With DFT-HSE06, we obtain for Li$_{2}$WO$_{3}$(TeO$_{3}$) in P2$_{1}$/c, monoclinic a volume of the conventional unit cell (Z = 4) of 491.6 Å³. With DFT (LDA), we obtain for CaLaAlO$_{4}$ in I4mm, tetragonal a unit cell volume of 162.1 Å³ and a number of formula units Z of 2. Calculations on Ce3Ga3Ge2O10S3 in P-62c with B3LYP yield a conventional cell volume (42 atoms) of 683.3 Å³ and a volume per atom of 16.27 Å³. With rev-vdW-DF2, we obtain for WMo$_{2}$SSe$_{5}$ in Cm, monoclinic a unit cell volume of 370.2 Å³ and a number of formula units Z of 2. Calculations on La$_{2}$YGa$_{4}$Cl in I4/mcm, tetragonal with DFT-PBE yield a cell volume V (32 atoms) of 734.4 Å³. Calculations on Sc$_{3}$SbTe$_{3}$ in I4$_{1}$32, cubic with DFT-r2SCAN yield a conventional cell volume (Z = 8) of 1623 Å³ and a volume per atom of 28.99 Å³. Calculations on Li$_{2}$BaCaSbAs in C2/m, monoclinic with DFT-PBEsol (remark: doubtful: it relaxed to a cell whose proportions differ from the given one's by over 8%) yield a unit-cell volume of 596.8 Å³ and a number of formula units Z of 4. With DFT-r2SCAN, we obtain for VCrGeC in P$\bar{3}$m1, trigonal a unit cell volume (8 atoms) of 95.12 Å³. With MACE-MPA-0+D3(BJ) (machine-learned potential), we obtain for SiO$_{2}$ in Cmce, orthorhombic a conventional cell volume (48 atoms) of 834.6 Å³ and a volume per atom of 17.39 Å³. Calculations on LaNi4Au in P-6m2 with MACE-MPA-0 (machine-learned potential) yield a conventional cell volume of 96.14 Å³ and a number of formula units Z of 1. Calculations on Zr$_{2}$TaVN$_{4}$ in P3m1, trigonal with MACE-MPA-0 (machine-learned potential) yield a unit cell volume (Z = 1) of 87.44 Å³ and a volume per atom of 10.93 Å³. With MACE-MPA-0 (machine-learned potential), we obtain for BaNiSi in P4/nmm, tetragonal a cell volume (6 atoms) of 168.5 Å³ and a volume per atom of 28.09 Å³.